DFT results

[r2SCAN with HSE06 band edges] orthorhombic C1 N4 Si2 (Aea2, orthorhombic), Cu_C: trap level E_t − E_v (0/−) = 2.18 eV, trap depth E_c − E_t (0/−) = 3.59 eV, trap level E_t − E_v (−/2−) = 3.67 eV, trap depth E_c − E_t (−/2−) = 2.10 eV
[PBEsol] orthorhombic Cr1 Os1 Ru4 Ta6 (Immm, orthorhombic): density of states within about 0.4 eV of the Fermi energy = 0.878 states/eV per atom
[r2SCAN] rhombohedral Cs1 O4 Pb2 (R3m, rhombohedral): electron effective mass = 1.00 m0
[r2SCAN+U] monoclinic B1 Bi1 Co2 O10 P2 (P21/m, monoclinic): NN B–O separation = 1.45 Å, NN P–O separation = 1.52 Å, NN Co–O separation = 2.07 Å, NN Bi–O separation = 2.15 Å